First-principles data

CeIrSi2 [Cmcm] | DFT-r2SCAN | computed energy band gap 0.00 eV
TiPtS2Se2 [P-3m1], -2.25% biaxial strain in the (11-20) plane, other dimensions held | r²SCAN+rVV10 | computed energy band gap 0.00 eV
As2SSe2 [R-3m] | DFT (LDA) | computed energy band gap 0.26 eV; vs measured: As2SSe2 (amorphous): optical gap 1.62 eV (298 K, glass; edge at 15% transmission, 0.178 cm thick (absorption about 8 cm-1), optical transmission)
MgZnS2 [Cm] | DFT-HSE06 | computed energy band gap 3.87 eV
C18H12N2O4Zn [P-1] | DFT-HSE06 | computed energy band gap 3.96 eV
Ra2CaNpO6 [C2/m] | r²SCAN+U | computed energy band gap 3.16 eV
NdSe2 [P4/nmm] | DFT-r2SCAN (remark: 4f levels left out) | computed energy band gap 0.00 eV
CoMnN2 [P-4m2] | DFT-PBEsol | computed energy band gap 0.00 eV